First-principles data

Nb3Fe8Sn in P3m1
functional: r²SCAN
per-atom electron population of the occupied Nb(4d) states: 4.4
mean energy of the filled niobium 4d states measured from the Fermi level: -2.45 eV
per-atom electron population of the occupied Fe(3d) states: 6.7
mean energy of the filled iron 3d states measured from the Fermi level: -2.62 eV
per-atom electron population of the occupied Sn(5s) states: 1.4
mean energy of the filled tin 5s states measured from the Fermi level: -8.65 eV

CsAs2Se3 in #62, I substituting for Se, site 4c at 0.09 0.25 0.59, in the growth that favours it most
functional: r2SCAN+rVV10 with HSE06 band edges
formation energy for E_F in the middle of the band gap: 1.09 eV

FeCoPt4Ni3 in #8
functional: PET-OMat-S (machine-learned potential)
Hill-averaged shear modulus G_H: 94.86 GPa
aggregate Young's modulus Y (VRH): 240.0 GPa
frequency of the highest optical mode at Γ in the computed cell: 243.6 1/cm
mixing enthalpy with respect to C2/m Fe2Pt4Ni3 and C2/m Co2Pt4Ni3: 0.391 meV per atom
Poisson's ratio (Hill): 0.265
polycrystalline P-wave velocity: 4.418 km s⁻¹

Ti2MnFePt2Ga2 in #115
functional: r²SCAN
mean Bader basin volume V_Bader of Ti: 9.6 Å3
mean Bader basin volume V_Bader of Mn: 12.9 Å3
mean Bader basin volume V_Bader of Fe: 13.1 Å3
mean Bader basin volume V_Bader of Pt: 21.9 Å3
mean Bader basin volume V_Bader of Ga: 13.3 Å3

AgMnCl4 in #15
functional: HSE06
computed energy gap: 1.29 eV

Zr3FeIr2ZnAl2 in Amm2
functional: r²SCAN
Zr 4d PDOS at E_F (states/eV/Zr atom): 0.71
Fe 3d PDOS at E_F (states/eV/Fe atom): 1.43
Ir 5d PDOS at E_F (states/eV/Ir atom): 0.38
Zn 3d PDOS at E_F (states/eV/Zn atom): 0.014
Al 3p PDOS at E_F (states/eV/Al atom): 0.36

Mg3Pt12Sb in #123
functional: r²SCAN
abs. cross section per particle volume (small sphere in water, 400–700 nm): 12 μm²/μm³
abs. cross section per particle volume (small sphere in water, 700–1350 nm): 3.7 μm²/μm³

α-MgCl2 in #166
functional: r2SCAN+rVV10 shifted to the HSE06 gap
absorption threshold for vertical transitions at α = 1 μm⁻¹: 7.06 eV
computed blueshift of the absorption onset from the bandgap: 0.09 eV
absorption threshold for vertical transitions at α = 10 μm⁻¹: 7.83 eV
direct contribution to the absorption coefficient at 589 nm: 0.00 per μm
ideal solar cell efficiency for a 0.5 μm thick absorber with direct absorption only: 0.0 %

AgInSn in #1
functional: r²SCAN
hyperbolic spectral bandwidth Δ(ħω): 0.00 eV
average imaginary part of the interband relative permittivity (800–2500 nm): 69

Sc3Ni8Au in #160
functional: r²SCAN
remark: the magnetic order is undecided
net spin moment: 0.06 Bohr magnetons per atom

alpha-PbO2, O vacancy (V_{O}) diffusion, path: the easiest that leads in all three directions
functional: r2SCAN on a learned potential's paths
migration energy for three-dimensional diffusion: 1.05 eV

C8H8BrNO4S in #2
functional: r2SCAN+rVV10
E(VB) − E(VB−1): 0.09 eV

Cs2RbF3 in I4/mmm
functional: r²SCAN
remark: without LO-TO splitting
highest Γ-point phonon frequency: 201 1/cm

Zn2TiO4 in #74, holes
functional: r2SCAN + SOC
max. power factor/τ (T = 300 K): 6.0 ×10¹⁰ W/(m K² s)
max. power factor/τ (T = 600 K): 22 ×10¹⁰ W/(m K² s)
max. power factor/τ (T = 900 K): 36 ×10¹⁰ W/(m K² s)

C17H16F2O2 in #2
functional: r2SCAN + SOC
bandgap (r2SCAN, SOC included): 3.78 eV

SO2 in #1, at 0.5 GPa
functional: N12-SX
computed energy gap: 4.37 eV